Computed values

[r2SCAN+SOC] Zr-Ru-Pd-Ga compound ZrRuPdGa [I-4m2, tetragonal]: density of states within about 0.4 eV of the Fermi energy = 0.321 states/eV per atom
[HSE06] ordered Hf0.25Zr0.75N [P-6m2, hexagonal]: density of states within about 0.4 eV of the Fermi energy = 0.202 states/eV per atom
[rev-vdW-DF2] Ir5Sn7 [I4mm], In substituting for Sn (site 1 of 3), 1 in 21: density of states within about 0.4 eV of the Fermi energy = 0.404 states/eV per atom
[PBEsol] Mg-Zr-Ti-Pd compound Mg3ZrTi2Pd6 [Immm, orthorhombic]: density of states within about 0.4 eV of the Fermi energy = 0.781 states/eV per atom
[optB88-vdW] ordered Cd0.75Hg0.25TlCl [I-42m, tetragonal], +2.4% biaxial strain in the (001) plane (remark: doubtful): density of states within about 0.4 eV of the Fermi energy = 0.096 states/eV per atom
[r2SCAN] Sr-Mg-Pd compound SrMg9Pd3 [P-1, triclinic], neutral magnesium vacancy (VMg) (next to 7 Mg and 3 Pd), 26-atom cell: density of states within about 0.4 eV of the Fermi energy = 0.435 states/eV per atom
[OFR2] La-Ir-Al compound LaIrAl6 [P4/mmm, tetragonal], neutral antisite iridium on the lanthanum sublattice (IrLa), 32-atom cell: density of states within about 0.4 eV of the Fermi energy = 0.444 states/eV per atom
[PBEsol] Sr2IrZn [R3m], Zr substituting for Sr (site 1 of 2), 1 in 14: density of states within about 0.4 eV of the Fermi energy = 0.618 states/eV per atom
[HISS] Lu5Ge3C [P63/mcm, hexagonal]: density of states within about 0.4 eV of the Fermi energy = 0.363 states/eV per atom
[LAK] D019 Ir3W [P63/mmc, hexagonal]: density of states within about 0.4 eV of the Fermi energy = 0.523 states/eV per atom
[PBEsol] Ba3Fe2O5Te [P4/mmm], neutral Ba interstitial, 33-atom cell (remark: not the ground state): density of states within about 0.4 eV of the Fermi energy = 0.370 states/eV per atom, spin polarization P close to the Fermi level = -58.57 %, cell spin magnetic moment = 21.91 Bohr magnetons, maximum site-projected spin moment = 3.343 Bohr magnetons
[OFR2] La-Ag compound La5Ag3 [P4/mmm, tetragonal], yttrium on the lanthanum site (YLa) (next to 8 Ag and 6 La), 1 in 20: density of states within about 0.4 eV of the Fermi energy = 1.228 states/eV per atom